Compound  Symmetry  Functional  Result
Sr2Cu2CoO2Se2  I4/mmm  r²SCAN  density ρ 6.07 g/cm³; formation energy ΔEcp relative to the most competing phases 31 meV per atom; cohesive energy 4.50 eV/atom
CsMgBi  P63/mmc  r2SCAN+rVV10  E_form -0.51 eV/atom
LaAuAl  Pnma  GGA-PBEsol  density ρ 9.05 g/cm³; total density of states (TDOS) at EF 0.67 per eV per atom
Cs2UO4  I4/mmm  HSE  calculated E_gap 3.65 eV